Simulation summary

Sc6Pt5Sn (space group P2/m) / r2SCAN / density 10.2 g/cm³
BaSc₂SnO₆ (space group #123), at the lattice parameters of BaAl₂SnO₆ / rSCAN / calculated band gap 0.00 eV
Ca₂AgZn₃Ge₄ (space group #115) / r2SCAN / mean interband ε2 from 800 to 2500 nm 27
RbY3F10 (space group Fm-3m) / HSE06 / calculated least direct gap 9.31 eV / calculated band gap with spin-orbit coupling 9.31 eV
Ag₅Al (space group #59) / r2SCAN / volume 16.9 Å³ per atom
BaNi₂Fe₂N₄ (space group #3) / r2SCAN / density 5.34 g/cm³ / energy above competing phases 98 meV/atom / cohesive energy 4.68 eV/atom / states at Fermi level 0.35 per eV per atom
C₁₂H₁₄N₄O₄ (space group #2) / r2SCAN+rVV10 / formation energy -0.10 eV per atom
spinel cadmium gallate (space group #227), under 4 GPa / r2SCAN / mean electron effective mass 0.24 electron masses